boron phosphide (BP) in Fmm2
functional: r2SCAN+rVV10
calculated band gap: 0.25 eV
experimental value: BP (zinc blende, F-43m): band gap 2.0 eV

In3 Nb1 Ti4 in I4/mmm
functional: r²SCAN
shear modulus: 49.1 GPa
Young's modulus: 129 GPa
Poisson ratio: 0.32
density: 7.08 g/cm³
hydrostatic bulk modulus: 117 GPa
universal anisotropy index: 2.9

enargite Cu3AsS4, native Cu interstitial (Cu(i)), at the chemical potential limit most favorable to the defect
functional: r2SCAN with HSE06 band edges
formation energy with Fermi level at valence band top (charge +1): 1.13 eV
formation energy with Fermi level at valence band top (charge 0): 1.80 eV
formation energy with Fermi level at valence band top (charge -1): 2.57 eV

ScIrS3 in C2/m
functional: r2SCAN+rVV10
formation energy: -1.31 eV/atom

Pb2 V1 in P6_222
functional: rMS-RPBEl
remark: not the ground state
density of states within about 0.2 eV of the Fermi level: 0.955 states/eV per atom
spin polarisation near the Fermi level: 34.57 %
largest spin moment on one atom: 2.734 μB

O12 P4 Ti1 in C2/c
functional: r²SCAN
energy above hull: 45 meV/atom
cohesive energy: 5.49 eV/atom
density: 2.86 g/cm³

C8H28AgBiBr8N4 in P-1
functional: r2SCAN+rVV10
mean Bader charge (Ag): 0.51 e
mean Bader charge (Bi): 1.48 e
mean Bader charge (C): 0.14 e
mean Bader charge (N): -1.12 e
mean Bader charge (H): 0.23 e
mean Bader charge (Br): -0.63 e

Al1 Cu1 V2 in I4/mmm
functional: r²SCAN
permittivity at 633 nm (ε1): 16
permittivity at 633 nm (ε2): 26

Na3NbS4 in Fdd2
functional: r²SCAN
energy above hull: 0.0 meV/atom
cohesive energy: 4.01 eV/atom
density: 2.52 g/cm³

VTiCN in R3m, at 2.5 GPa
functional: HSE
density of states within about 0.2 eV of the Fermi level: 0.294 states/eV per atom
mean Fermi velocity: 5.771 10⁵ m/s

Ge1 Ni1 Te1 in P2_1/c
functional: r²SCAN
unscreened plasma energy of free electrons: 2.24 eV
least unscreened plasma energy over polarisations: 2.06 eV
lowest plasmon: 17.82 eV
sunlight absorbed by an opaque piece: 42 %
daylight through a 10 nm film: 13 %
width of hyperbolic range: 0.00 eV

In2 S2 Te1 in I4_1md, inner-shell 2p3/2 electrons of S atoms
functional: HSE
binding energy from the valence band top: 160.39 eV

LaY2Pt in Pnma
functional: r²SCAN
electrons per atom (filled shells, Pt 5d): 8.9
band centre from the Fermi level (filled shells, Pt 5d): -3.77 eV

Co4 Ga3 Zn1 in R-3m
functional: r²SCAN
shear modulus: 95.9 GPa
Young's modulus: 240 GPa
Poisson ratio: 0.25
density: 9.15 g/cm³
hydrostatic bulk modulus: 163 GPa
universal anisotropy index: 0.75

Sc3NiRh2In3 in P-62m
functional: r²SCAN
volume: 18.3 Å³/atom

Co1 Nb4 Si1 in P4/mcc, (100) face, treated as non-magnetic
functional: r²SCAN
work function: 4.31 eV

Co3 Ga2 Ge1 in Cmmm, neutral vacancy on the Co sublattice (VCo) (next to 6 Co, 4 Ga and 4 Ge), 24-atom supercell, referenced to the pure elements
functional: MACE-MPA-0 (machine-learned potential)
formation energy: 0.19 eV

Ba1 Mg2 O8 P2 in R-3
functional: r²SCAN
density: 3.97 g/cm³
energy above competing phases: -12 meV/atom
cohesive energy: 5.66 eV/atom

lithium disilicate (Li2Si2O5) in Pbcn
functional: r²SCAN
rms displacement at 298 K (O, a): 0.096 Å
rms displacement at 298 K (O, b): 0.088 Å
rms displacement at 298 K (O, c): 0.095 Å

Bi2 Cs1 In2 in I4/mmm
functional: r2SCAN+rVV10
colour CIELAB (L*): 73
colour CIELAB (a*): 0.00
colour CIELAB (b*): 1
colour CIELAB (C*): 1

Cmcm Ca3VN3(100) on P4/nmm LiOH(001)
functional: r2SCAN+rVV10 with HSE06 band edges
valence offset (film less substrate): 3.95 eV
conduction offset (film less substrate): -0.33 eV

PbWO4-III in P21/c
functional: r²SCAN
mean Bader charge (Pb): 1.53 e
mean Bader charge (W): 3.07 e
mean Bader charge (O): -1.15 e

Ir1 Y5 Zn4 in P4/mmm
functional: r²SCAN
shear modulus: 37.6 GPa
Young's modulus: 96.7 GPa
Poisson ratio: 0.28
density: 6.77 g/cm³
hydrostatic bulk modulus: 74.7 GPa
universal anisotropy index: 0.59

Na1 O6 Pb2 Sc1 in R3, +1% equibiaxial strain in (10-10)
functional: GGA-PBEsol
energy relative to the unstrained cell: 1.417 meV/atom
mean in-plane stress, positive in tension: 1.695 GPa

Br1 Sc1 Te1 in Pmmn
functional: rev-vdW-DF2
density: 4.64 g/cm³
energy above competing phases: 23 meV/atom

B2 C1 Co2 Sc1 in I4/mmm
functional: r2SCAN + spin-orbit coupling
orbital moments (spins along c, Co): 0.034 μB
orbital moments (spins along a, Co): 0.047 μB

ordered Hg0.25Zn0.75S0.75Te0.25 in R3m, +0.8% strain applied along the [1-100] axis
functional: r²SCAN
volume: 23.1 Å³/atom

Ag1 Ba1 In1 Te3 in P2_1/m
functional: r2SCAN+rVV10
energy above hull: 56 meV/atom
cohesive energy: 3.48 eV/atom
density: 5.84 g/cm³
formation energy with spin-orbit coupling: -0.882 eV/atom

Ag1 Cs2 F6 Sc1 in Fm-3m, neutral Ag-on-Sc antisite (AgSc), calculated in a cell of 40 atoms
functional: DFT-LDA
net spin moment of the cell: 2 μB
largest spin moment on one atom: 0.419 μB

C1 Hf2 Mg1 in R-3m
functional: GGA-PBEsol
formation energy: -0.53 eV/atom

CuPt-ordered InGaP2 in R3m, O on P's site, site 3a at 0 0 0.62, in the growth that favours it most
functional: r2SCAN with HSE06 band edges
formation energy with Fermi level at valence band top (charge +1): 0.33 eV
formation energy with Fermi level at valence band top (charge 0): 1.50 eV
formation energy with Fermi level at valence band top (charge -1): 2.71 eV
formation energy with Fermi level at valence band top (charge -2): 4.86 eV

magnesium selenide (MgSe) in P4_2/mnm, pressurized to 1.5 GPa
functional: GGA-PBEsol
remark: without LO-TO splitting
highest zone-center phonon frequency: 317 cm-1